Simulation summary

Li2PdI6 in C2/m by r²SCAN+rVV10 -> magnetic moment 0.00 μ_B/atom
HgICl in Cmcm by r²SCAN+D4 -> magnetic moment 0.00 μ_B/atom